Calculated properties

r2SCAN with HSE06 band edges run on Ba2CaWO6 in I4/m, K on Ba's site, in the growth that favours it most finished: formation energy with Fermi level in mid gap = -0.07 eV
DFT-r2SCAN run on platinum aluminum silicide (Pt3AlSi5) in C2/c finished: shear modulus = 43.7 GPa, Young's modulus = 121 GPa, Poisson ratio = 0.38, density = 8.70 g/cm³, hydrostatic bulk modulus = 169 GPa, universal anisotropy index = 1.4
DFT-r2SCAN run on Ag-Zn-Al compound Ag2Zn3Al2 in C2/m finished: mean Bader basin volume (Ag) = 19.4 Å³, mean Bader basin volume (Zn) = 16.1 Å³, mean Bader basin volume (Al) = 12.2 Å³
MACE-MPA-0 (machine-learned potential) run on strontium molybdenum fluoride (SrMoF6) in I4/m (remark: doubtful) finished: lowest optical phonon at the zone centre (negative if imaginary) = 24.15 cm⁻¹
DFT-r2SCAN run on beryllium zinc sulfide (Be3Zn2S5) in R3m finished: formation energy = -1.09 eV per atom
DFT-r2SCAN run on yttrium scandium sulfide (YSc2S3) in P-3m1, -3% uniaxial strain along [11-20] finished: volume = 18.7 Å³ per atom
DFT-r2SCAN run on Y3HgS in Pnma finished: magnetic moment = 0.00 μB per atom
DFT-r2SCAN run on Yb-Au-In compound YbAu2In4 in P21/m finished: nearest neighbours (Au–In) = 2.81 Å, nearest neighbours (Yb–In) = 3.29 Å
DFT-HSE06 run on ordered BaSb1.5As0.5P in P1 finished: energy of mixing from BaAs2P and BaSb2P in the C2/m structure = 9.994 meV/atom
r2SCAN with HSE06 band edges run on copper hafnium selenide (Cu2HfSe3) in C2/m, Br_Se, site 4i at 0.42 0 0.65, in the growth that favours it most finished: formation energy with Fermi level in mid gap = 0.81 eV
DFT-HSE06 run on h-BN in P63/mmc, Be on B's site next to Be on B's site finished: binding energy (positive if they attract) (Be_B(0) + Be_B(0) + h⁺ → Be_B–Be_B(+1)) = 0.63 eV, binding energy (positive if they attract) (Be_B(0) + Be_B(0) → Be_B–Be_B(0)) = 0.61 eV, binding energy (positive if they attract) (Be_B(-1) + Be_B(0) → Be_B–Be_B(-1)) = 0.37 eV, binding energy (positive if they attract) (Be_B(-1) + Be_B(-1) → Be_B–Be_B(-2)) = -1.21 eV
BEEF-vdW run on NaCuAgPS4 in I-4 finished: transverse speed of sound in a polycrystal = 1.970 km/s, elastic Debye temperature = 238.2 K
DFT-r2SCAN run on La-Pd-Cu compound La2PdCu2 in C2/m finished: interband ε2 (0.5 eV) = 86, interband ε2 (0.75 eV) = 55, interband ε2 (1 eV) = 37, interband ε2 (1.25 eV) = 31, interband ε2 (1.5 eV) = 24, interband ε2 (2 eV) = 11
DFT-r2SCAN run on scandium iridium silicide (ScIr2Si) in Cmcm finished: elastic constant (C44) = 69.7 GPa, elastic constant (C55) = 113 GPa, elastic constant (C66) = 111 GPa
DFT-r2SCAN run on CaMnSi in P4/nmm finished: electron effective mass = 0.61 electron masses
BEEF-vdW run on Ta-Ru compound Ta5Ru in C2/m finished: density of states within about 0.2 eV of the Fermi level = 0.729 states/eV per atom
DFT-r2SCAN run on Mn3FeAl4 in P4/mmm finished: bulk modulus = 105 GPa
DFT-r2SCAN run on (0001)-oriented PbAs2O6 surface in P-31m finished: surface energy = 0.46 J/m²
DFT-r2SCAN run on scandium zinc oxide (Sc3Zn3O) in Fd-3m finished: electrons outside the atoms per formula unit = 0.24
DFT-r2SCAN run on sodium cadmium phosphide (NaCdP) in P4/nmm finished: shear modulus = 21 GPa, Young's modulus = 55 GPa
DFT-r2SCAN run on cadmium iridium oxide (Cd3IrO6) in P21/c finished: volume = 12.4 Å³ per atom
DFT-HSE06 run on Hf-Pd-Ag compound Hf2Pd3Ag in P4mm, +1% uniaxial strain along [001] finished: lowest optical phonon at the zone centre (negative if imaginary) = 76.66 cm⁻¹
OFR2 run on Pd6Sn2Si in P-62m, (10-10) surface, 18.0 Å film finished: work function = 4.52 eV
DFT-r2SCAN run on Sc-Cu-Ag compound Sc3Cu2Ag in P4/mmm finished: nearest neighbours (Sc–Cu) = 2.80 Å, nearest neighbours (Sc–Ag) = 2.95 Å
DFT-HSE06 run on (011)-oriented Sr2VO4Cl surface in Pbcm, O-terminated, with Cl beneath, from the bulk band edges finished: surface electron affinity = 2.31 eV
r2SCAN+U+rVV10 run on rubidium magnesium manganese chloride (Rb2MgMnCl6) in R-3m finished: hole mass (in the ab plane) = 2.5 m_e
r2SCAN+SOC run on gold cadmium antimonide (AuCdSb) in F-43m, p-type conduction (remark: The undoped crystal's own electrons and holes change the coefficient by 10 μV/K or more up to 10²¹ per cm³ at 300 K, up to 10²¹ at 600 K and up to 10²¹ at 900 K, and the second set's often at heavier doping and lower temperature too. Those values hang on the overlap, and on giving electrons and holes the same relaxation time. r2SCAN can close a real gap. HSE06 gives these bands no gap) finished: Seebeck coefficient at 600 K (doping 1e+18 per cm³) = 2 μV/K, Seebeck coefficient at 600 K (doping 1e+19 per cm³) = 2 μV/K, Seebeck coefficient at 600 K (doping 1e+20 per cm³) = 2 μV/K, Seebeck coefficient at 600 K (doping 1e+21 per cm³) = 5 μV/K
r2SCAN+SOC run on calcium gold tin sulfide (CaAu2SnS4) in I222 finished: undoped conductivity over relaxation time (900 K) = 0.0011 ×10¹⁸ per Ω m s
DFT-HSE06 run on ordered Sr2Al2.5Ga0.5 in Amm2 finished: density of states within about 0.2 eV of the Fermi level = 0.490 states/eV per atom
DFT-r2SCAN run on lanthanum gallium hydride (LaGaH6) in R-3m finished: volume = 9.4 Å³ per atom
r2SCAN+rVV10 run on PbCl2-type SnCl2 finished: mean Bader charge (Sn) = 1.35 e, mean Bader charge (Cl) = -0.68 e
DFT-HSE06 run on strontium cobalt oxide (Sr3Co2O6) in C2/c finished: calculated band gap = 2.76 eV